HSE06 run on paratellurite (TeO2) finished: unit-cell volume (12 atoms) = 181.8 Å³